## Bi5CoFe4O15 [P1]
r²SCAN+U results
magnetic moment per atom: 0.0 μ_B/atom